DFT results

Crystal & Space group & Method & Result \\
\hline
BeHgGeTe4 & I-4 & mBEEF & unit cell volume (Z = 2) 429.2 Å³; volume per atom 30.66 Å³ \\
KCd2Zn2Sb3 & P63/mmc & r2SCAN+rVV10 & unit cell volume (Z = 2) 463.5 Å³ \\
MgNbAl2 & P4/mmm & DFT (PBEsol) & unit cell volume 66.24 Å³; number of atoms in the cell 4 \\
In2PN & P-4m2 & PBE+D3 & unit cell volume (4 atoms) 82.70 Å³ \\
Ca2CuO2F2 & I4/mmm & vdW-DF2 & unit cell volume 192.3 Å³; number of formula units Z 2; volume per atom 13.74 Å³ \\
carbon diselenide & P42/mnm & r2SCAN+D3(BJ) & unit cell volume (Z = 2) 185.7 Å³; volume per atom 30.95 Å³ \\
Sn3C5 & P-43m & MACE-MPA-0 (machine-learned potential) & unit cell volume 106.5 Å³; number of formula units Z 1 \\
Mg2NiSi & P63/mmc & DFT-LDA & unit cell volume 120.1 Å³; number of formula units Z 2 \\
La5Ge2Se2 & Cmce & r2SCAN+rVV10 & unit cell volume 1004 Å³; number of atoms in the cell 36 \\
ZrTi3Si8 & Amm2 & r2SCAN meta-GGA & unit cell volume 356.8 Å³; number of formula units Z 2 \\
LuSeF & Pnma & r2SCAN+rVV10 & unit cell volume (12 atoms) 239.9 Å³ \\
ErCoGa & Pnma & r2SCAN meta-GGA & unit cell volume (12 atoms) 210.1 Å³ \\
β-sodium aluminate & - & r2SCAN+rVV10 & unit cell volume (Z = 4) 194.6 Å³; volume per atom 12.16 Å³ \\
Fr2LiSmI6 & Fm-3m & r2SCAN+rVV10 & unit cell volume 1720 Å³; number of atoms in the cell 40; volume per atom 42.99 Å³ \\
LaAu2GaO4 & C2/m & optPBE-vdW & unit cell volume (Z = 2) 259.2 Å³; volume per atom 16.20 Å³ \\
MoRu7 & Fmm2 & r2SCAN+D3(BJ) & unit cell volume (Z = 4) 434.4 Å³ \\
InGaSb2 & Pmn21 & PET-OMat-S (machine-learned potential) & unit cell volume 265.8 Å³; number of atoms in the cell 8 \\
Si5C2Ge3 & I-4m2 & DFT (PBEsol) & unit cell volume (20 atoms) 322.0 Å³ \\
RbLiLu2O4 & R3m & r2SCANh & unit cell volume (hexagonal axes, 24 atoms) 344.4 Å³ \\
BeNi4Al6SiO16 & I-42d & r2SCAN meta-GGA & unit cell volume (112 atoms) 1008 Å³ \\
Pd3Zn7 & C2/m & r2SCAN meta-GGA & unit cell volume (20 atoms) 279.0 Å³; volume per atom 13.95 Å³ \\
YNiSi & I41md & HSE06 hybrid DFT & unit cell volume (Z = 4) 215.8 Å³ \\
cristobalite-type germania & P41212 & DFT (PBE) & unit cell volume (Z = 4) 188.6 Å³ \\
YFe2Si2 & I4/mmm & DFT (PBEsol) & unit cell volume (Z = 2) 144.8 Å³ \\
pyrochlore scandium pyrogermanate & - & r2SCAN meta-GGA & unit cell volume (Z = 8) 888.8 Å³ \\
MoSnS3Se & C2/m & HSE06 hybrid DFT & unit cell volume 551.9 Å³; number of formula units Z 4 \\
RbAgCdTe2 & I-4m2 & HSEsol & unit cell volume (Z = 2) 314.6 Å³ \\
chalcostibite CuSbS2 & Pnma & PET-OMat-S (machine-learned potential) & unit cell volume (16 atoms) 339.5 Å³; volume per atom 21.22 Å³ \\
Hf3TaP & Pm-3m & WC & unit cell volume 106.9 Å³; number of atoms in the cell 5 \\
Re3S5Se & P3m1 & optPBE-vdW & unit cell volume (9 atoms) 174.2 Å³ \\
ScNi2B2 & C2/c & r2SCAN meta-GGA & unit cell volume 219.8 Å³; number of formula units Z 4 \\
PuPt2In7 & I4/mmm & r2SCAN meta-GGA & unit cell volume (Z = 2) 471.4 Å³; volume per atom 23.57 Å³ \\